DFT results

At the SevenNet-l3i5 (machine-learned potential) level, Bi2Os [Pnnm] shows a lowest optical phonon at the zone centre (negative if imaginary) of 33.97 cm⁻¹.
According to DFT-r2SCAN, Co5Cr3 [Cmmm] has an absorption of a small sphere in water (400 to 700 nm) of 9.4 μm²/μm³ and an absorption of a small sphere in water (700 to 1350 nm) of 3.3 μm²/μm³.
According to HSE06 with spin–orbit coupling, Bi4Te3Se3 [Cm] has a undoped Seebeck coefficient (best conducting, 300 K) of -39 μV/K, a undoped Seebeck coefficient (best conducting, 600 K) of -37 μV/K, a undoped Seebeck coefficient (best conducting, 900 K) of -44 μV/K, a undoped Seebeck coefficient (second, 300 K) of -69 μV/K, a undoped Seebeck coefficient (second, 600 K) of -63 μV/K and a undoped Seebeck coefficient (second, 900 K) of -67 μV/K.
According to DFT-r2SCAN, Hf2AsO2 [I4/mmm] has a shear modulus of 82 GPa and a Young's modulus of 213 GPa.
At the DFT-r2SCAN level, Zn2BaO3 [Immm] shows a rms displacement along one axis at 0 K (Ba) of 0.037 Å, a rms displacement along one axis at 0 K (Zn) of 0.041 Å and a rms displacement along one axis at 0 K (O) of 0.060 Å.
According to r2SCAN with HSE06 band edges, hydrogen in an interstitial position (H(i)) in Sc2MgS4 [Fd-3m] has a transition level above valence band (+1/-1) of 2.12 eV and a transition level below conduction band (+1/-1) of 0.51 eV.
At the r2SCAN with spin–orbit coupling level, CrAsSe [P213] shows an orbital moments (spins along a, Cr) of -0.014 μB.
According to DFT-r2SCAN, TiHf2Se4 [C2/m] has a mean Bader charge (Hf) of 1.80 e, a mean Bader charge (Ti) of 1.38 e and a mean Bader charge (Se) of -1.24 e.
At the r2SCAN+rVV10 level, Fddd SrN6(001) on Imma Zn2SnO4(001) [spinel (100)] shows a shortest distance across of 1.99 Å.
At the DFT-r2SCAN level, ZnCdMg2S4 [Cm] shows a density of 3.265 g/cm³, a mean distance to the nearest neighbour of 2.406 Å, a lattice constant a of 14.73 Å, a lattice constant b of 3.996 Å, a lattice constant c of 6.923 Å and a β of the conventional cell of 117.7 °.
At the DFT-r2SCAN level, Pt3CrSr2As4 [P-4m2] shows a states at the Fermi level per eV per atom of its element (Sr 4d) of 0.14, a states at the Fermi level per eV per atom of its element (Cr 3d) of 0.56, a states at the Fermi level per eV per atom of its element (Pt 5d) of 0.23, a states at the Fermi level per eV per atom of its element (As 4s) of 0.032 and a states at the Fermi level per eV per atom of its element (As 4p) of 0.24.
In the lab, HfO2 (phase not stated) shows a thermal conductivity of 1.73 W/(m K) (ceramic, density 9.0 g/cm3). At the DFT-HSE06 level, rutile HfO2 [P42/mnm] (temperature: 300) shows a lattice thermal conductivity in its best direction at 300 K by the Boltzmann equation in HSE06 of 36.42 W/(m K), a mean lattice thermal conductivity with one isotope of each element at 300 K by the Boltzmann equation in HSE06 of 27.95 W/(m K), a share of the heat-carrying phonons' scattering that is by four-phonon collisions at 300 K by the Boltzmann equation in HSE06 of 4.9 %, a free path beyond which half of the heat is carried at 300 K by the Boltzmann equation in HSE06 of 59.8 nm, a lattice thermal conductivity along a at 300 K by the Boltzmann equation in HSE06 of 23.47 W/(m K) and a lattice thermal conductivity along b at 300 K by the Boltzmann equation in HSE06 of 23.47 W/(m K).
At the r2SCAN+rVV10 level, C6H18MgN4O12S2 [P-1] shows a mean electron mass of 7.50 electron masses.
In experiments on CrVO4 (CrVO4-type, Cmcm), the bulk modulus is 63 GPa. According to r2SCAN+U, CrVO4 [C2/m] has a bulk modulus of 157 GPa.
At the DFT-r2SCAN level, Ca3Li4Si2N6 [C2/m] shows a hole mass (along b) of 0.55 m_e, a hole mass (at 4° from [10−1]) of 0.85 m_e and a hole mass (at 2° from [101]) of 4.6 m_e.
At the DFT-r2SCAN level, Ba2SrLa3N3O3 [Cm] shows an energy of formation of -2.14 eV per atom.
According to DFT-r2SCAN, Ti4CaO9 [P4/n] (for T = 300 K) has a median free path (heat carriers) of 22 nm, a median speed (heat carriers) of 2.8 km/s and a median lifetime (heat carriers) of 6.9 ps.
At the r2SCAN+U level, NpCoSr2O6 [P2_1/c] shows an electrons per atom (filled shells, O 2p) of 4.9 and a band centre from the valence band top (filled shells, O 2p) of -2.60 eV.
According to DFT-PBEsol, HgK2SiTe4 [I-42m] has a volume of 32.0 Å³ per atom.
According to DFT-r2SCAN, Zn3Cs4F10(001) surface [Cmce] (terminated by half a plane of F over Zn, from the bulk band edges) has a surface ionization energy of 7.35 eV.
According to DFT-r2SCAN, B3As2Sb [Imm2] (under biaxial strain of -2.4% in the (010) plane) has a lowest optical phonon at the zone centre (negative if imaginary) of 148.4 cm⁻¹, a mean lattice thermal conductivity at 300 K of 314.4 W/(m K) and a mean lattice thermal conductivity at 300 K with a single isotope of each element of 386.2 W/(m K).
At the DFT-r2SCAN level, α-AlNaH4 shows a mean phonon frequency (Na) of 136 cm-1, a mean phonon frequency (Al) of 247 cm-1 and a mean phonon frequency (H) of 1029 cm-1.
According to RPA@r2SCAN, MgCa2S3 [P-3m1] (remark: doubtful: it includes the strain energy of another functional's geometry) has an energy of formation of -2.26 eV per atom.
At the DFT-HSE06 level, Lu2CaO4 [Fd-3m] shows a calculated band gap of 5.44 eV.